Computed values

1. Tm-Cu-In compound TmCu₂In [Fm3̄m]: r2SCAN meta-GGA superconducting temperature at other mu star without 4f moments (0.10) 0.18 K, superconducting temperature at other mu star without 4f moments (0.16) 0.00 K